{"compound": "CsCl-type YRh", "method": "r²SCAN", "cell volume V (Z = 1) [Å³]": 39.86, "volume per atom [Å³]": 19.93}
{"compound": "KBe₄As₃", "space_group": "#123", "method": "GGA-PBEsol", "cell volume V (Z = 1) [Å³]": 136.1}